First-principles data

PtGe [P4/nmm] | PBEsol | c-axis resistivity–mean free path product: 20.73 10⁻¹⁶ Ω m²